First-principles data

MgHf5N6 (C2/m) by PBEsol → unit-cell volume (Z = 2) 267.5 Å³
Na2BiInS4 (P2/m) by r2SCAN → cell volume V 180.1 Å³, number of formula units Z 1